| Compound | Space group | Theory | EFG V<sub>zz</sub> (Mn) [×10²¹ V/m²] | EFG asymmetry parameter η at the Mn site | Magnitude of the Mn quadrupole coupling constant [MHz] | Highest zero-field quadrupole resonance frequency of the Mn nuclei [MHz] |
|---|---|---|---|---|---|---|
| CsTl<sub>2</sub>MnBr<sub>5</sub> | I4/mcm | r2SCAN+U+rVV10 | -1.79 | 0.00 | 14.3 | 4.29 |